Calculated properties

Heusler Cu2HfAl by r²SCAN => N(EF) with SOC 0.29 per eV per atom, atomization energy per atom with SOC 4.71 eV per atom
TiRuPt (Cm) by r²SCAN => N(EF) with SOC 0.57 per eV per atom, atomization energy per atom with SOC 6.02 eV per atom
monoclinic Pd8Bi3Te (Cm) by r²SCAN => N(EF) with SOC 0.52 per eV per atom
YIrSn2 (Cmcm) by r²SCAN => N(EF) with SOC 0.43 per eV per atom
orthorhombic CeIrSb (Pnma) by r²SCAN => N(EF) with SOC 1.12 per eV per atom
monoclinic La4Pt3Cu (Pm) by r²SCAN => N(EF) with SOC 0.78 per eV per atom, atomization energy per atom with SOC 5.32 eV per atom
orthorhombic Au14GaSb (Amm2) by r²SCAN => N(EF) with SOC 0.30 per eV per atom
cubic YbB6 (Pm-3m) by r²SCAN => N(EF) with SOC 0.50 per eV per atom